[PET-OMat-S+D3(BJ) (machine-learned potential)] AlGa3PAs3 in P3m1: volume of the unit cell = 177.6 Å³, number of formula units Z = 1, volume per atom = 22.19 Å³
[PET-OMat-S+D3(BJ) (machine-learned potential)] VSeSN3Cl2 in P-1: cell volume (Z = 2) = 296.9 Å³
[optB86b-vdW] ScSbSi2Te6 in R3: volume of the unit cell (hexagonal axes) = 937.5 Å³, number of formula units Z = 3
[revTPSS] InAc3O in Pm-3m: cell volume V (5 atoms) = 145.2 Å³, volume per atom = 29.04 Å³
[HSE06+D3] Hf3ZrS2Se6 in Pm: unit-cell volume = 300.7 Å³, number of formula units Z = 1
[HSE06] AlNi5Mn in P4/mmm (remark: not the ground state; doubtful: it relaxed to a cell whose proportions differ from the given one's by over 8%): unit-cell volume = 87.82 Å³, number of atoms in the cell = 7, volume per atom = 12.55 Å³
[PBE+U] AlMn3Li4O8 in C2: unit-cell volume = 295.7 Å³, number of formula units Z = 2, volume per atom = 9.240 Å³
[PBEsol] nickel(II) sulfide in Fm-3m: unit cell volume (8 atoms) = 100.7 Å³